Calculated properties

r2SCAN+rVV10 gives monoclinic Cs2RbAcBr6 [P2_1/c] a quadrupole coupling size (Rb) of 5.58 MHz, a highest NQR line (Rb) of 2.81 MHz, a field gradient Vzz (Ac) of 2.88 ×10²¹ V/m² and a field gradient's asymmetry (Ac) of 0.57.

r²SCAN predicts that trigonal MgAl2Si2 [P-3m1] has a quadrupole coupling size (Al) of 2.11 MHz, a highest NQR line (Al) of 0.632 MHz, a field gradient Vzz (Si) of 1.09 ×10²¹ V/m² and a field gradient's asymmetry (Si) of 0.00.